compound  symmetry  system  theory  remark  result
perovskite TiCaO₃  Pnma, No. 62  Oᵢ center  r2SCAN with HSE06 band edges  By its imaginary polar vibration the perfect crystal would distort at 0 K, and these numbers are for the undistorted form  (+/2+) defect level above the top of the valence band 0.90 eV; (+/2+) defect level below the bottom of the conduction band 3.02 eV; (0/+) defect level above the top of the valence band 1.01 eV; (0/+) defect level below the bottom of the conduction band 2.91 eV; (2−/0) defect level above the top of the valence band 2.62 eV; (2−/0) defect level below the bottom of the conduction band 1.30 eV
Be₂CdSe₃  Fdd2, No. 43  Se_{Cd} center  r2SCAN with HSE06 band edges  further charges may be stable  (+/2+) defect level above the top of the valence band 0.27 eV; (+/2+) defect level below the bottom of the conduction band 3.07 eV; (0/+) defect level above the top of the valence band 0.73 eV; (0/+) defect level below the bottom of the conduction band 2.61 eV; (2−/0) defect level above the top of the valence band 1.81 eV; (2−/0) defect level below the bottom of the conduction band 1.53 eV
4H-SiC  P6₃mc, No. 186  (Ti_{Si}–Sc_{Si}) defect complex  DFT (r2SCAN)  at or just beyond a band edge in HSE06  (0/+) defect level above the top of the valence band -0.25 eV
Y₇LaO₁₂  C2/c, No. 15  Ni_{Y} center, on the 8f position with (x, y, z) = (0.22, 0.25, 0.72)  hybrid DFT (HSE06)  -  (3−/2−) defect level above the top of the valence band 4.87 eV; (3−/2−) defect level below the bottom of the conduction band 0.70 eV
HfAgCsTe₃  P2₁/m, No. 11  V_{Ag} center  hybrid DFT (HSE06)  -  (−/0) defect level above the top of the valence band 0.03 eV; (−/0) defect level below the bottom of the conduction band 0.74 eV
KLaTe2  R-3m  N on Te's site  r2SCAN+rVV10 with HSE06 band edges  -  (+/2+) defect level above the top of the valence band 0.02 eV; (+/2+) defect level below the bottom of the conduction band 2.18 eV; (−/0) defect level above the top of the valence band 0.36 eV; (−/0) defect level below the bottom of the conduction band 1.85 eV
monoclinic ZrO₂  P2₁/c, No. 14  (Ti_{Zr}–La_{Zr}) defect complex  PBE0  the host may rearrange around La_Zr–Ti_Zr(+1)  (0/+) defect level above the top of the valence band 0.69 eV
Pb₂O₃  P2₁/c, No. 14  V_{Pb} center, Wyckoff 4e, x = 0.39, y = 0.74, z = 0.85  r2SCAN with HSE06 band edges  further charges may be stable; From another starting structure this defect rearranged the whole cell, so a lower form exists, its energies are upper limits, and its levels may be wrong  (2−/0) defect level above the top of the valence band 0.80 eV; (2−/0) defect level below the bottom of the conduction band 1.20 eV
Y₂CaS₄  Pnma, No. 62  Sᵢ center  hybrid DFT (HSE06)  further charges may be stable  (2−/0) defect level above the top of the valence band 2.20 eV; (2−/0) defect level below the bottom of the conduction band 0.26 eV
ordered Ga₀.₅Al₀.₅Sb  R3m, No. 160  V_{Al} center  r2SCAN+rVV10 with HSE06 band edges  -  (−/0) defect level above the top of the valence band 0.03 eV; (−/0) defect level below the bottom of the conduction band 1.02 eV; (2−/−) defect level above the top of the valence band 0.50 eV; (2−/−) defect level below the bottom of the conduction band 0.55 eV; (3−/2−) defect level above the top of the valence band 0.71 eV; (3−/2−) defect level below the bottom of the conduction band 0.34 eV
NbAu₃Te₄  P-43m, No. 215  F_{Te} center  hybrid DFT (HSE06)  -  (0/+) defect level above the top of the valence band 0.87 eV; (0/+) defect level below the bottom of the conduction band 0.70 eV; (−/0) defect level above the top of the valence band 1.39 eV; (−/0) defect level below the bottom of the conduction band 0.19 eV
wurtzite AlN  P6₃mc, No. 186  V_{N} center  hybrid DFT (HSE06)  -  (2+/3+) defect level above the top of the valence band 0.83 eV; (2+/3+) defect level below the bottom of the conduction band 4.77 eV; (+/2+) defect level above the top of the valence band 0.92 eV; (+/2+) defect level below the bottom of the conduction band 4.68 eV; (0/+) defect level above the top of the valence band 4.24 eV; (0/+) defect level below the bottom of the conduction band 1.36 eV
AlLi₃N₂  Ia-3, No. 206  Li_{Al} center  r2SCAN with HSE06 band edges  -  (2−/−) defect level above the top of the valence band 1.88 eV; (2−/−) defect level below the bottom of the conduction band 2.27 eV
hexagonal La₂O₃  -  (Sr_{La}–N_{O}) defect complex  hybrid DFT (HSE06)  the host may rearrange around N_O–Sr_La(+4); N_O–Sr_La(+4) may not be converged  (3+/4+) defect level above the top of the valence band 1.48 eV; (3+/4+) defect level below the bottom of the conduction band 3.82 eV
geikielite (MgTiO3)  R-3  Al on Ti's site  r2SCAN with HSE06 band edges  -  (−/0) defect level above the top of the valence band 1.51 eV; (−/0) defect level below the bottom of the conduction band 3.80 eV
Cu₂P₇  C2/m, No. 12  S_{P} center, crystallographic position 8j, x/a = 0.12, y/b = 0.34, z/c = 0.17  hybrid DFT (HSE06)  -  (0/+) defect level above the top of the valence band 0.32 eV; (0/+) defect level below the bottom of the conduction band 0.96 eV; (−/0) defect level above the top of the valence band 0.88 eV; (−/0) defect level below the bottom of the conduction band 0.40 eV
ScAlCO  P63mc  C vacancy  r2SCAN with HSE06 band edges  further charges may be stable  (+/2+) defect level above the top of the valence band 1.60 eV; (+/2+) defect level below the bottom of the conduction band 0.57 eV
InAsS₄  I-4, No. 82  As_{In} center  hybrid DFT (HSE06)  further charges may be stable  (0/2+) defect level above the top of the valence band 0.88 eV; (0/2+) defect level below the bottom of the conduction band 2.05 eV; (2−/0) defect level above the top of the valence band 2.55 eV; (2−/0) defect level below the bottom of the conduction band 0.39 eV
Cd₃Se₂S  Cc, No. 9  V_{S} center  hybrid DFT (HSE06)  further charges may be stable  (0/2+) defect level above the top of the valence band 1.17 eV; (0/2+) defect level below the bottom of the conduction band 0.52 eV
Cu₂SrBaSe₂F₂  P4mm, No. 99  vanadium at the copper position  hybrid DFT (HSE06)  -  (+/2+) defect level above the top of the valence band 0.28 eV; (+/2+) defect level below the bottom of the conduction band 2.24 eV; (0/+) defect level above the top of the valence band 1.44 eV; (0/+) defect level below the bottom of the conduction band 1.09 eV; (−/0) defect level above the top of the valence band 2.20 eV; (−/0) defect level below the bottom of the conduction band 0.32 eV
PrHo3S6  P21/m  Ho on Pr's site  hybrid DFT (HSE06)  4f levels left out  (0/2+) defect level above the top of the valence band 0.16 eV; (0/2+) defect level below the bottom of the conduction band 1.63 eV
α-GeTe  -  Geᵢ center  r2SCAN+rVV10 with HSE06 band edges  -  (0/2+) defect level above the top of the valence band 0.15 eV; (0/2+) defect level below the bottom of the conduction band 0.57 eV; (−/0) defect level above the top of the valence band 0.47 eV; (−/0) defect level below the bottom of the conduction band 0.26 eV
NbAlBaO₅  C2/c, No. 15  K_{Ba} center  DD-RSH-CAM  further charges may be stable  (−/0) defect level above the top of the valence band 2.06 eV; (−/0) defect level below the bottom of the conduction band 3.82 eV
InScS₂  R-3m, No. 166  Zr_{Sc} center  DD-RSH-CAM  -  (0/+) defect level above the top of the valence band 0.88 eV; (0/+) defect level below the bottom of the conduction band 0.00 eV
MoYB₄  Pbam, No. 55  C_{B} center, 4h site at (0.11, 0.55, 0.5)  r2SCAN with HSE06 band edges  -  (0/+) defect level above the top of the valence band 0.52 eV; (0/+) defect level below the bottom of the conduction band 0.01 eV
Ti₂BaO₅  Pnma, No. 62  La_{Ba} center  hybrid DFT (HSE06)  further charges may be stable  (0/+) defect level above the top of the valence band 4.11 eV; (0/+) defect level below the bottom of the conduction band 0.43 eV
WZn₂O₄  C2/c, No. 15  Znᵢ center  hybrid DFT (HSE06)  further charges may be stable  (0/2+) defect level above the top of the valence band 1.07 eV; (0/2+) defect level below the bottom of the conduction band 0.80 eV
Sc2(SeO3)3  P63/m  interstitial O  DD-RSH-CAM  -  (2−/0) defect level above the top of the valence band 5.76 eV; (2−/0) defect level below the bottom of the conduction band 2.23 eV
CuYBaTe₂Se  Cmcm, No. 63  V_{Se} center  r2SCAN+rVV10 with HSE06 band edges  further charges may be stable  (0/2+) defect level above the top of the valence band 0.63 eV; (0/2+) defect level below the bottom of the conduction band 0.64 eV
MoTe₂  P-6m2, No. 187  Nb_{Mo} center, 2h site at (1/3, 2/3, 0.32)  DD-RSH-CAM  further charges may be stable  (−/0) defect level above the top of the valence band 0.30 eV; (−/0) defect level below the bottom of the conduction band 0.94 eV
BaSbO2Cl  Cmcm  Eu on Sb's site  r2SCAN with HSE06 band edges  further charges may be stable  (−/0) defect level above the top of the valence band 2.34 eV; (−/0) defect level below the bottom of the conduction band 1.64 eV
Hf3ZrO8  P1  Nb on Hf's site, site 1a at 0 0.5 0.44  hybrid DFT (HSE06)  -  (0/+) defect level above the top of the valence band 3.60 eV; (0/+) defect level below the bottom of the conduction band 2.19 eV; (−/0) defect level above the top of the valence band 4.21 eV; (−/0) defect level below the bottom of the conduction band 1.57 eV